N on O's site next to Sc on Hf's site in monoclinic HfO2 [P21/c] was studied in PBE0, where its charge-state transition level (+/2+) referenced to the VBM equals 2.01 eV and its charge-state transition level (2−/+) referenced to the VBM equals 2.52 eV.
A sodium monovacancy in Na2Mg2NiH6 [#62] (4c position, (x, y, z) = (0.33, 0.25, 0.56)) was studied in r²SCAN with HSE06 band edges, where its charge-state transition level (−/0) referenced to the VBM equals 0.10 eV and its charge-state transition level (−/0) under the CBM equals 2.50 eV.
The complex formed by boron at the silicon position and a hydrogen interstitial defect in sinoite (Si2N2O) was studied in HSE06, where its charge-state transition level (0/+) referenced to the VBM equals 0.14 eV and its charge-state transition level (0/+) under the CBM equals 6.46 eV.
Lithium at the cadmium position in MgHgCd2S4 [#121] was studied in r²SCAN+rVV10 with HSE06 band edges (remark: further charges may be stable), where its charge-state transition level (−/+) referenced to the VBM equals 0.35 eV and its charge-state transition level (−/+) under the CBM equals 1.86 eV.
Within HSE06, Li on Zn's site in ZnInPS [R3m] is found to have a charge-state transition level (−/0) referenced to the VBM of 0.05 eV and a charge-state transition level (−/0) under the CBM of 1.64 eV.
Within r²SCAN with HSE06 band edges, lithium at the calcium position in K2NiF4-type Ca2SiO4 (remark: further charges may be stable) is found to have a charge-state transition level (−/0) referenced to the VBM of 0.93 eV and a charge-state transition level (−/0) under the CBM of 5.20 eV.
Cobalt at the titanium position in beta-Al2TiO5 [#63] was studied in HSE06 (remark: further charges may be stable), where its charge-state transition level (−/0) referenced to the VBM equals 1.36 eV and its charge-state transition level (−/0) under the CBM equals 3.39 eV.
Lithium at the cadmium position in CdAlSbTe [#160] was studied in HSE06, where its charge-state transition level (−/0) referenced to the VBM equals 0.05 eV and its charge-state transition level (−/0) under the CBM equals 1.73 eV.
An oxygen monovacancy in Sr2InNbO6 [#14] (Wyckoff position 4e at (0.26, 0.73, 0.46)) was studied in r²SCAN with HSE06 band edges, where its charge-state transition level (2−/−) referenced to the VBM equals 5.24 eV.
Within DD-RSH-CAM, a carbon antisite on the boron site in CaB2C2 [#140] is found to have a charge-state transition level (0/+) referenced to the VBM of 0.91 eV and a charge-state transition level (0/+) under the CBM of 0.03 eV.
Within r²SCAN with HSE06 band edges, a lithium interstitial defect in corundum-type In2O3 is found to have a charge-state transition level (0/+) referenced to the VBM of 2.72 eV and a charge-state transition level (0/+) under the CBM of 0.02 eV.
Within r²SCAN with HSE06 band edges, niobium at the tungsten position in Ca3WO6 [#148] (3b position, fractional coordinates 0, 0, 0.5) is found to have a charge-state transition level (−/0) referenced to the VBM of 1.48 eV and a charge-state transition level (−/0) under the CBM of 3.39 eV.
A hydrogen interstitial defect in BaTi4O9 [#59] was studied in DD-RSH-CAM, where its charge-state transition level (0/+) referenced to the VBM equals 4.08 eV and its charge-state transition level (0/+) under the CBM equals 1.59 eV.
Within r²SCAN+rVV10 with HSE06 band edges, O on Sb's site in Al2SbAs [I-42d] (remark: further charges may be stable) is found to have a charge-state transition level (−/+) referenced to the VBM of 0.92 eV and a charge-state transition level (−/+) under the CBM of 0.91 eV.
Within r²SCAN+rVV10 with HSE06 band edges, a gallium monovacancy in CaGa2Se4 [#97] is found to have a charge-state transition level (3−/2−) referenced to the VBM of 1.68 eV and a charge-state transition level (3−/2−) under the CBM of 0.94 eV.
Zr on Y's site in Y2(CN2)3 [R-3c] was studied in HSE06, where its charge-state transition level (0/+) referenced to the VBM equals 3.88 eV, its charge-state transition level (0/+) under the CBM equals 1.34 eV, its charge-state transition level (−/0) referenced to the VBM equals 4.31 eV, its charge-state transition level (−/0) under the CBM equals 0.92 eV, its charge-state transition level (2−/−) referenced to the VBM equals 4.83 eV and its charge-state transition level (2−/−) under the CBM equals 0.40 eV.